PBEsol+DMFT gives Y2Ru2O7 in Fd-3m (-3% biaxial strain in the (001) plane) an electronic heat capacity coefficient γ of 161.0 mJ/(mol K²).
PBEsol+DMFT gives tetragonal ZrCoGe in P4/nmm an electronic heat capacity coefficient γ of 8.592 mJ/(mol K²).
PBEsol+DMFT gives tetragonal FeIn in P4/mmm an electronic heat capacity coefficient γ of 39.42 mJ/(mol K²).
PBEsol+DMFT gives monoclinic Ni2AgS4 in P2/m (keeping the Pt2AgS4 lattice) an electronic heat capacity coefficient γ of 5.544 mJ/(mol K²).
PBEsol+DMFT gives trigonal HfTiVTe6 in P3m1 (-0.8% (0001) biaxial strain) an electronic heat capacity coefficient γ of 26.919 mJ/(mol K²).
r2SCAN+rVV10 gives orthorhombic AuTeO4 in Cmmm an energy above hull of 189 meV/atom, a cohesive energy of 3.49 eV/atom, a states at Fermi level of 0.37 per eV per atom, an unenhanced Sommerfeld coefficient of 5.22 mJ/(mol K²), a density of 7.64 g/cm³ and a formation energy with spin-orbit coupling of -0.528 eV/atom.
r2SCAN+rVV10 predicts that orthorhombic Y5Mn2Te2 in Cmcm has an energy above hull of 15 meV/atom, a cohesive energy of 4.47 eV/atom, a states at Fermi level of 0.51 per eV per atom, an unenhanced Sommerfeld coefficient of 10.89 mJ/(mol K²), a density of 5.67 g/cm³ and a formation energy with spin-orbit coupling of -0.726 eV/atom.
PBEsol+DMFT predicts that Hf6FeCo2N6 in Fmmm has an electronic heat capacity coefficient γ of 30.48 mJ/(mol K²).
PET-OMat, harmonic, on a structure that the potential relaxed and DFT didn't predicts that monoclinic Rh2WO7 in P2_1 has a ratio of the lowest phonon gap's upper edge to its lower (1 if there is no gap) by a learned potential of 1.07, a zero-point energy by a learned potential of 73.3 meV per atom and a vibrational entropy at 298 K by a learned potential of 170 J/(mol K).
DFT-r2SCAN predicts that La2Pt5Ga4 in Fmmm has an energy above hull of 55 meV/atom, a cohesive energy of 5.31 eV/atom, a states at Fermi level of 0.43 per eV per atom, an unenhanced Sommerfeld coefficient of 11.1 mJ/(mol K²), a density of 11.94 g/cm³ and a formation energy with spin-orbit coupling of -0.964 eV/atom.
DFT-r2SCAN predicts that rhombohedral ZrNb(PO4)3 in R3c has a vibrational entropy (50 K) of 22 J/(mol K), a vibrational entropy (100 K) of 75 J/(mol K), a vibrational entropy (200 K) of 185 J/(mol K), a vibrational entropy (298 K) of 282 J/(mol K), a vibrational entropy (600 K) of 508 J/(mol K) and a vibrational entropy (1000 K) of 704 J/(mol K).
DFT-r2SCAN predicts that tetragonal BaLaSn in I4/mmm has an energy above hull of 30 meV/atom, a cohesive energy of 3.80 eV/atom, a states at Fermi level of 0.50 per eV per atom, an unenhanced Sommerfeld coefficient of 3.51 mJ/(mol K²), a density of 5.41 g/cm³ and a formation energy with spin-orbit coupling of -0.727 eV/atom.
DFT-r2SCAN gives orthorhombic Pd9Si2 in Pnma a vibrational entropy (50 K) of 43 J/(mol K), a vibrational entropy (100 K) of 136 J/(mol K), a vibrational entropy (200 K) of 285 J/(mol K), a vibrational entropy (298 K) of 385 J/(mol K), a vibrational entropy (600 K) of 570 J/(mol K) and a vibrational entropy (1000 K) of 708 J/(mol K).
r2SCAN+rVV10 predicts that non-crystalline Si0.86Ge0.14O2 (remark: a learned potential made the glass) has a vibrational entropy at 300 K of 1.76 k_B per atom and a zero-point energy of 102 meV/atom.
r2SCAN, harmonic gives tetragonal LiNi4Zn8 in I4/mmm a vibrational entropy at 298 K by r2SCAN of 430 J/(mol K), a highest phonon at Γ without the LO shift by r2SCAN of 323 cm⁻¹, a most imaginary phonon (negative, or 0 if there is none) by r2SCAN of 0 cm⁻¹, a lowest optical phonon at Γ (negative if imaginary) by r2SCAN of 71 cm⁻¹, a mean phonon frequency by r2SCAN of 171 cm⁻¹ and a zero-point energy by r2SCAN of 31.8 meV per atom.
DFT-r2SCAN gives NiAl3 in P42/n an energy above hull of 45 meV/atom, a cohesive energy of 4.22 eV/atom, a states at Fermi level of 0.35 per eV per atom, an unenhanced Sommerfeld coefficient of 3.28 mJ/(mol K²) and a density of 4.10 g/cm³. In the lab, NiAl3 (ε, Pnma) shows a density of 3.95 g/cm³.